cubic TiRuRhZn in F-43m, #216 / DFT-r2SCAN / L* 76 / CIELAB a* (+ red, − green) 3 / b* value -7 / colour coordinate C* (CIELAB) 7
Y5Rh2Ge in I4/mcm / DFT-r2SCAN / L* 76 / CIELAB a* (+ red, − green) 3 / b* value 0.00 / colour coordinate C* (CIELAB) 3